DFT results

TlGaSe2 (space group I4/mcm); r²SCAN+rVV10; shear modulus 18.1 GPa; elastic modulus 46.4 GPa; negative ratio of transverse to axial strain 0.28; calculated density 6.94 g/cm^3; incompressibility K 34.0 GPa; universal anisotropy 0.62; vs experimental value: density = 6.72 g/cm³ (TlSe type, high-pressure form II, directly measured density)
La4BiTe3 (space group Pm-3m); r2SCAN; shear modulus 28 GPa; elastic modulus 72 GPa
Ti6SiC4 (space group Cmcm); r2SCAN; shear modulus 149 GPa; elastic modulus 359 GPa; negative ratio of transverse to axial strain 0.21; calculated density 4.66 g/cm^3; incompressibility K 205 GPa; universal anisotropy 0.11
Ni5Ge (space group Cmme); r2SCAN; shear modulus 81.3 GPa; elastic modulus 216 GPa; negative ratio of transverse to axial strain 0.33; calculated density 9.32 g/cm^3; incompressibility K 211 GPa; universal anisotropy 1.1
Fe4CoGa (space group P4/mmm); r2SCAN; shear modulus 57 GPa
K2MoO2S2 (space group C2/c); r²SCAN+rVV10; shear modulus 9.6 GPa; elastic modulus 25.1 GPa; negative ratio of transverse to axial strain 0.31; calculated density 2.86 g/cm^3; incompressibility K 20.1 GPa; universal anisotropy 1.5
InAsSe (space group Pbam); r²SCAN+rVV10; shear modulus 14 GPa; elastic modulus 35 GPa
SrZrO3 (space group R-3); r2SCAN; shear modulus 52 GPa; elastic modulus 137 GPa; vs experimental value: SrZrO3 (perovskite, Pnma): Young's modulus = 170 GPa
NiPtCrO6 (space group P-31c); r²SCAN+U; shear modulus 73.7 GPa; elastic modulus 193 GPa; negative ratio of transverse to axial strain 0.31; calculated density 7.34 g/cm^3; incompressibility K 163 GPa; universal anisotropy 0.58
Sc3PtO (space group Cmcm); r2SCAN; shear modulus 56.6 GPa; elastic modulus 148 GPa; negative ratio of transverse to axial strain 0.31; calculated density 6.97 g/cm^3; incompressibility K 128 GPa; universal anisotropy 0.42
Cs2SrCdSb2 (space group Pmc2_1); r²SCAN+rVV10; shear modulus 15.2 GPa; elastic modulus 37.4 GPa; negative ratio of transverse to axial strain 0.23; calculated density 5.30 g/cm^3; incompressibility K 23.0 GPa; universal anisotropy 0.38
HfSe (space group I4_1md); r2SCAN; shear modulus 81.9 GPa; elastic modulus 205 GPa; negative ratio of transverse to axial strain 0.25; calculated density 11 g/cm^3; incompressibility K 137 GPa; universal anisotropy 0.36